With DFT-r2SCAN, we obtain for Pd$_{14}$CuSb (Amm2) a magnetic polarization J of 0.11 T and a spin polarization at E$_{F}$ of -42 %.
Calculations on Rb$_{2}$Pu$_{2}$F$_{7}$ (Cmmm) with DFT-r2SCAN yield a magnetic polarization J of 0.59 T and a spin polarization at E$_{F}$ of 97 %.
Calculations on NaLi$_{2}$Np$_{3}$S$_{6}$ (C2/m) with DFT-r2SCAN yield a magnetic polarization J of 0.52 T.
Calculations on Ni$_{6}$GeSe$_{2}$ (I4mm) with DFT-r2SCAN yield a magnetic polarization J of 0.011 T and a spin polarization at E$_{F}$ of 19 %.